We ran DFT (r2SCAN) on Pd₆AuZn₂ in #136 and found that its Vzz(Zn) is -0.79 ×10²¹ V/m², its ηQ(Zn) is 0.34, its Zn NQCC (absolute value) is 2.34 MHz and its highest nuclear quadrupole resonance frequency of zinc is 0.688 MHz.

When KTbMo₂O₈ in #60 is calculated with DFT (r2SCAN), the Vzz(K) is 1.35 ×10²¹ V/m², the ηQ(K) is 0.57, the K NQCC (absolute value) is 1.97 MHz, the highest nuclear quadrupole resonance frequency of potassium is 1.04 MHz, the Vzz(Mo) is -8.66 ×10²¹ V/m² and the ηQ(Mo) is 0.39.

When YAgF₄ in #62 is calculated with DFT (r2SCAN), the Vzz(Ag) is 2.45 ×10²¹ V/m², the ηQ(Ag) is 0.61, the Vzz(Y) is 2.42 ×10²¹ V/m² and the ηQ(Y) is 0.37.

We ran r²SCAN+U on MnMoF₆ in #148 and found that its Vzz(Mn) is -0.79 ×10²¹ V/m², its ηQ(Mn) is 0.00, its Mn NQCC (absolute value) is 6.32 MHz, its highest nuclear quadrupole resonance frequency of manganese is 1.90 MHz, its Vzz(Mo) is 17.3 ×10²¹ V/m² and its ηQ(Mo) is 0.00.

We ran DFT (r2SCAN) on YPd2Ga in Pnma and found that its Vzz(Y) is 4.06 ×10²¹ V/m², its ηQ(Y) is 0.69, its Vzz(Pd) is -5.93 ×10²¹ V/m², its ηQ(Pd) is 0.82, its Pd NQCC (absolute value) is 94.7 MHz and its highest nuclear quadrupole resonance frequency of palladium is 25.8 MHz.

We ran r²SCAN+rVV10 on Ba₃SbO in #221 and found that its Vzz(Ba) is -17.1 ×10²¹ V/m², its ηQ(Ba) is 0.00, its Ba NQCC (absolute value) is 97.5 MHz, its highest nuclear quadrupole resonance frequency of barium is 48.8 MHz, its Vzz(Sb) is 0.00 ×10²¹ V/m² and its Vzz(O) is 0.00 ×10²¹ V/m².

When Cd₃In in #221 is calculated with DFT (r2SCAN), the Vzz(Cd) is 0.48 ×10²¹ V/m², the ηQ(Cd) is 0.00 and the Vzz(In) is 0.00 ×10²¹ V/m².

We ran DFT (r2SCAN) on Mg₃AgAu in #12 and found that its Vzz(Ag) is -1.71 ×10²¹ V/m² and its ηQ(Ag) is 0.38.

We ran r²SCAN+rVV10 on MnGaAlSe₄ in #82 and found that its Vzz(Se) is -17.1 ×10²¹ V/m² and its ηQ(Se) is 0.92.

We ran DFT (r2SCAN) on PtAg₃ in #221 and found that its Vzz(Pt) is 0.00 ×10²¹ V/m², its Vzz(Ag) is 5.19 ×10²¹ V/m² and its ηQ(Ag) is 0.00.

We ran DFT (r2SCAN) on LaFeNi in #74 and found that its Vzz(La) is -6.08 ×10²¹ V/m², its ηQ(La) is 0.53, its La NQCC (absolute value) is 30.3 MHz, its highest nuclear quadrupole resonance frequency of lanthanum is 6.31 MHz, its Vzz(Ni) is -2.53 ×10²¹ V/m² and its ηQ(Ni) is 0.10.

We ran DFT (r2SCAN) on Ca₃TaNb₃N₈ in #166 and found that its Vzz(Ca) is -3.24 ×10²¹ V/m², its ηQ(Ca) is 0.03, its Ca NQCC (absolute value) is 3.20 MHz, its highest nuclear quadrupole resonance frequency of calcium is 0.686 MHz, its Vzz(Ta) is -1.08 ×10²¹ V/m² and its ηQ(Ta) is 0.00.

When LaYSc in P3m1 is calculated with DFT (r2SCAN), the Vzz(La) is -5.40 ×10²¹ V/m², the ηQ(La) is 0.00, the La NQCC (absolute value) is 26.9 MHz, the highest nuclear quadrupole resonance frequency of lanthanum is 5.77 MHz, the Vzz(Y) is 2.34 ×10²¹ V/m² and the ηQ(Y) is 0.00.

We ran DFT (r2SCAN) on Bi2ScInO6 in R3 and found that its Vzz(Sc) is 2.38 ×10²¹ V/m², its ηQ(Sc) is 0.00, its Sc NQCC (absolute value) is 12.7 MHz, its highest nuclear quadrupole resonance frequency of scandium is 2.72 MHz, its Vzz(In) is 5.53 ×10²¹ V/m² and its ηQ(In) is 0.00.

We ran DFT (r2SCAN) on InRhO₃ perovskite and found that its Vzz(In) is -9.79 ×10²¹ V/m², its ηQ(In) is 0.63, its In NQCC (absolute value) is 183 MHz, its highest nuclear quadrupole resonance frequency of indium is 29.5 MHz, its Vzz(Rh) is 7.27 ×10²¹ V/m² and its ηQ(Rh) is 0.50.

When SrBe₁₃ in #226 is calculated with DFT (r2SCAN), the Vzz(Sr) is 0.00 ×10²¹ V/m².

We ran r²SCAN+rVV10 on Tl₂InBr₃ in #167 and found that its Vzz(Br) is 3.83 ×10²¹ V/m², its ηQ(Br) is 0.21, its Br NQCC (absolute value) is 28.6 MHz and its highest nuclear quadrupole resonance frequency of bromine is 14.4 MHz.

We ran r²SCAN+U on MnGaTeO₆ in #15 and found that its Vzz(Mn) is -4.36 ×10²¹ V/m², its ηQ(Mn) is 0.52, its Mn NQCC (absolute value) is 34.8 MHz, its highest nuclear quadrupole resonance frequency of manganese is 9.97 MHz, its Vzz(Ga) is -6.92 ×10²¹ V/m² and its ηQ(Ga) is 0.45.

When Na₂Zn(PO₄)(OH) in #14 is calculated with DFT (r2SCAN), the Vzz(Zn) is 2.56 ×10²¹ V/m², the ηQ(Zn) is 0.89, the Zn NQCC (absolute value) is 7.54 MHz, the highest nuclear quadrupole resonance frequency of zinc is 2.03 MHz, the Vzz(H) is 3.43 ×10²¹ V/m² and the ηQ(H) is 0.07.

We ran r²SCAN+rVV10 on C24H26N2O2Si2 in P-1 and found that its Vzz(O) is 14.1 ×10²¹ V/m², its ηQ(O) is 0.33, its O NQCC (absolute value) is 8.72 MHz and its highest nuclear quadrupole resonance frequency of oxygen is 2.56 MHz.

We ran DFT (r2SCAN) on Ta₄VMo₅ in #123 and found that its Vzz(V) is -0.78 ×10²¹ V/m², its ηQ(V) is 0.00, its V NQCC (absolute value) is 0.986 MHz and its highest nuclear quadrupole resonance frequency of vanadium is 0.211 MHz.

We ran DFT (r2SCAN) on KTl₃Be₂F₈ in #164 and found that its Vzz(K) is -2.50 ×10²¹ V/m², its ηQ(K) is 0.00, its K NQCC (absolute value) is 3.65 MHz, its highest nuclear quadrupole resonance frequency of potassium is 1.82 MHz, its Vzz(Be) is -0.054 ×10²¹ V/m² and its ηQ(Be) is 0.00.

We ran DFT (r2SCAN) on FePdCu in #12 and found that its Vzz(Fe) is -2.90 ×10²¹ V/m², its ηQ(Fe) is 0.34, its Vzz(Pd) is -2.13 ×10²¹ V/m², its ηQ(Pd) is 0.85, its Pd NQCC (absolute value) is 34.0 MHz and its highest nuclear quadrupole resonance frequency of palladium is 9.22 MHz.

We ran DFT (r2SCAN) on La₂Pd₆GaSi in #59 and found that its Vzz(La) is 2.85 ×10²¹ V/m², its ηQ(La) is 0.24, its La NQCC (absolute value) is 14.2 MHz, its highest nuclear quadrupole resonance frequency of lanthanum is 3.03 MHz, its Vzz(Ga) is -8.17 ×10²¹ V/m² and its ηQ(Ga) is 0.21.